r2SCAN+rVV10 run on Ba2GeS4 [P21/m] finished: mean Bader basin volume (Ba) = 26.7 Å³, mean Bader basin volume (Ge) = 12.2 Å³, mean Bader basin volume (S) = 31.3 Å³
DFT-r2SCAN run on trigonal Cu2 Ga1 In1 O4 [P-3m1, trigonal] finished: field gradient Vzz (Cu) = -8.28 ×10²¹ V/m², field gradient's asymmetry (Cu) = 0.00, quadrupole coupling size (Cu) = 44.0 MHz, highest NQR line (Cu) = 22.0 MHz, field gradient Vzz (In) = 3.04 ×10²¹ V/m², field gradient's asymmetry (In) = 0.00